Simulation summary

* monoclinic ZnNiGe2O6 in C2/c: r2SCAN+U maximum on-site magnetic moment 1.71 μ_B, magnetization 0.00 T, FM stabilisation energy against the most favourable competing order -2 meV per magnetic atom
* orthorhombic CsAg2SbSe4 in I222: r2SCAN+rVV10 average electron effective mass 0.72 m_0
* monoclinic Ti7Mn2 in C2/m, (001) in-plane biaxial strain of +1.6%: GGA-PBEsol mean atomic volume 15.1 Å³ per atom
* orthorhombic InBr2F in Immm: HSE calculated smallest direct gap 3.93 eV, calculated band gap with SOC 3.62 eV